K3ScMo3O12 (Pca21) was studied in r2SCAN shifted to the HSE06 gap, where its refractive index at long wavelengths equals 1.79, its electronic permittivity equals 3.19, its refractive index at 589 nm equals 1.82, its birefringence at long wavelengths equals 0.017, its birefringence at 589 nm equals 0.019 and its Abbe number equals 31.
Within r2SCAN+rVV10, C7H14ClNO6 (P-1) is found to have a hydrostatic bulk modulus of 12.1 GPa.
AgHgRhF6 (P-31c) was studied in r2SCAN meta-GGA, where its electron mass (in the ab plane) equals 0.70 m_e and its electron mass (along c) equals 0.71 m_e.
Ca2In3Sn4 (C2/m) was studied in r2SCAN meta-GGA, where its electrons per atom (filled shells, Sn 5p) equals 2.8 and its band centre from the Fermi level (filled shells, Sn 5p) equals -2.64 eV.
Cd on Cs's site in CsCdBr3 (P63/mmc) was studied in r2SCAN+rVV10 with HSE06 band edges, where its transition level above valence band (+1/0) equals 2.33 eV, its transition level below conduction band (+1/0) equals 1.79 eV, its transition level above valence band (0/-1) equals 2.55 eV and its transition level below conduction band (0/-1) equals 1.57 eV.
Within r2SCAN meta-GGA, BaTb2ZnO5 (Pnma) is found to have a mean electron effective mass of 1.00 electron masses.
Within r2SCAN meta-GGA, P2O5 (C2/c) is found to have a bulk modulus of 181 GPa. In experiments on P2O5 (amorphous), the bulk modulus is 25.3 GPa.
TaIrSi (Pnma) was studied in HSE06+SOC, where its undoped Seebeck coefficient with scattering by density of states (300 K) equals -9 μV/K, its undoped Seebeck coefficient with scattering by density of states (600 K) equals -16 μV/K and its undoped Seebeck coefficient with scattering by density of states (900 K) equals -19 μV/K.
Y8NiAu2 (C2/m) was studied in r2SCAN meta-GGA, where its theoretical band gap equals 0.00 eV.
Within r2SCAN meta-GGA, IrPt3Si4 (Pm) is found to have an interband ε2 (0.5 eV) of 29, an interband ε2 (0.75 eV) of 8.2, an interband ε2 (1 eV) of 5.6, an interband ε2 (1.25 eV) of 6.4, an interband ε2 (1.5 eV) of 8.6 and an interband ε2 (2 eV) of 12.
Within r2SCAN meta-GGA, Ba2MgGa7 (P-4m2) is found to have an interband ε2 (3 eV) of 17 and an interband ε2 (5 eV) of 5.6.
SrCa2Rh (Pnma) was studied in r2SCAN meta-GGA, where its nearest neighbours (Ca–Rh) equals 2.91 Å and its nearest neighbours (Sr–Rh) equals 2.98 Å.